- Co2GaAs (P21): DFT (r2SCAN) mass density 8.63 g/cc, formation energy with respect to competing phases 181 meV atom⁻¹, energy of cohesion 3.84 eV atom⁻¹, DOS at the Fermi level 0.06 per eV per atom
- Nb2Mo (Cmcm, no. 63): DFT (r2SCAN) mass density 9.110 g/cc, mean distance to the closest neighbouring atom 2.747 Å, a 3.233 Å, unit-cell parameter b 13.74 Å, lattice constant c 4.624 Å, mean Nb-site bond distance (CN = 14) 3.003 Å
- Ni2Mo3O12 (C2/c): r²SCAN+U mass density 3.75 g/cc, formation energy with respect to competing phases 128 meV atom⁻¹
- wurtz-stannite Cu2CdSiS4: hybrid DFT (HSE06) mass density 4.22 g/cc, formation energy with respect to competing phases -31 meV atom⁻¹ [lab value: density 4.27 g/cm³ (orthorhombic, X-ray density)]